Computed values

crystal  symmetry  functional  result
NiPt2Te4  C2/m  r2SCAN  interband ε2 (0.5 eV) 116; interband ε2 (0.75 eV) 77; interband ε2 (1 eV) 53; interband ε2 (1.25 eV) 33; interband ε2 (1.5 eV) 25; interband ε2 (2 eV) 16
tetragonal Ca₄ScPd₅  P4/mmm, tetragonal  r2SCAN  interband ε2 (3 eV) 5.3; interband ε2 (5 eV) 5.7
LiPb2SbSe4  Imma  r2SCAN+rVV10  interband ε2 (3 eV) 16; interband ε2 (5 eV) 7.5
tetragonal Ca₂MgZn₄Ga₃  P-4m2, tetragonal  r2SCAN  interband ε2 (3 eV) 14; interband ε2 (5 eV) 4.9
C15 ZrV2  Fd-3m  r2SCAN  interband ε2 (0.5 eV) 119; interband ε2 (0.75 eV) 51; interband ε2 (1 eV) 30; interband ε2 (1.25 eV) 28; interband ε2 (1.5 eV) 29; interband ε2 (2 eV) 34
monoclinic AgSnTe₃  C2/m, monoclinic  r2SCAN+rVV10  interband ε2 (3 eV) 9.5; interband ε2 (5 eV) 8.2
tetragonal SrIr₂GeSi  I4mm, tetragonal  r2SCAN  interband ε2 (0.5 eV) 13; interband ε2 (0.75 eV) 14; interband ε2 (1 eV) 15; interband ε2 (1.25 eV) 17; interband ε2 (1.5 eV) 16; interband ε2 (2 eV) 13
hexagonal CrCoIr₆  P-6m2, hexagonal  r2SCAN  interband ε2 (0.5 eV) 91; interband ε2 (0.75 eV) 55; interband ε2 (1 eV) 44; interband ε2 (1.25 eV) 46; interband ε2 (1.5 eV) 43; interband ε2 (2 eV) 42
orthorhombic Ca₆Ag₅Si  Cmmm, orthorhombic  r2SCAN  interband ε2 (0.5 eV) 48; interband ε2 (0.75 eV) 55; interband ε2 (1 eV) 41; interband ε2 (1.25 eV) 24; interband ε2 (1.5 eV) 13; interband ε2 (2 eV) 7.4
Cu3Au4Ga  Pmma  r2SCAN  interband ε2 (3 eV) 8.5; interband ε2 (5 eV) 5.3
orthorhombic ordered Cu₃Ga₀.₅Al₀.₅  Pmm2, orthorhombic  r2SCAN  interband ε2 (3 eV) 12; interband ε2 (5 eV) 7.2
LaCu5Ga2  Immm  r2SCAN  interband ε2 (0.5 eV) 104; interband ε2 (0.75 eV) 64; interband ε2 (1 eV) 46; interband ε2 (1.25 eV) 36; interband ε2 (1.5 eV) 24; interband ε2 (2 eV) 9.7
Lu2Pt  Pnma  r2SCAN  interband ε2 (3 eV) 8.4; interband ε2 (5 eV) 8.6
orthorhombic Ca₂RhCu  Amm2, orthorhombic  r2SCAN  interband ε2 (3 eV) 8.9; interband ε2 (5 eV) 3.3
tetragonal Mg₅Zn₂Sn  I4/mcm, tetragonal  r2SCAN  interband ε2 (3 eV) 9.6; interband ε2 (5 eV) 1.8
tetragonal FePd₂Ag  P4/mmm, tetragonal  r2SCAN  interband ε2 (0.5 eV) 42; interband ε2 (0.75 eV) 34; interband ε2 (1 eV) 24; interband ε2 (1.25 eV) 22; interband ε2 (1.5 eV) 19; interband ε2 (2 eV) 22
monoclinic La₄RuAg₂  C2/m, monoclinic  r2SCAN  interband ε2 (3 eV) 11; interband ε2 (5 eV) 5.3
UNi2Ge2  I4/mmm  r2SCAN  interband ε2 (0.5 eV) 25; interband ε2 (0.75 eV) 48; interband ε2 (1 eV) 52; interband ε2 (1.25 eV) 31; interband ε2 (1.5 eV) 17; interband ε2 (2 eV) 14
tetragonal Ni₂AuAl₂  P4/mbm, tetragonal  r2SCAN  interband ε2 (0.5 eV) 38; interband ε2 (0.75 eV) 26; interband ε2 (1 eV) 18; interband ε2 (1.25 eV) 13; interband ε2 (1.5 eV) 13; interband ε2 (2 eV) 25
tetragonal Sc₃Rh₂Pd  P4/mmm, tetragonal  r2SCAN  interband ε2 (0.5 eV) 103; interband ε2 (0.75 eV) 49; interband ε2 (1 eV) 21; interband ε2 (1.25 eV) 15; interband ε2 (1.5 eV) 13; interband ε2 (2 eV) 9.1
orthorhombic AlIrO₄  Cmmm, orthorhombic  r2SCAN  interband ε2 (0.5 eV) 8.6; interband ε2 (0.75 eV) 8.2; interband ε2 (1 eV) 12; interband ε2 (1.25 eV) 14; interband ε2 (1.5 eV) 5.8; interband ε2 (2 eV) 3.0
tetragonal CoRh₃Zn₂  P4/mmm, tetragonal  r2SCAN  interband ε2 (3 eV) 12; interband ε2 (5 eV) 5.0
Mo2Be3B2  C2/m  r2SCAN  interband ε2 (3 eV) 15; interband ε2 (5 eV) 11
orthorhombic Ca₂Cu₃In  Fmmm, orthorhombic  r2SCAN  interband ε2 (3 eV) 6.1; interband ε2 (5 eV) 3.7